Simulation summary

formula & theory & spacing [Å] \\
\hline
NiAl(110) coating on CaZrO$_{3}$(001) & r2SCAN+rVV10 & 2.15 \\
Ir(001) coating on polar orthorhombic hafnia-structured ZrO$_{2}$(110) & r2SCAN+rVV10 & 2.06 \\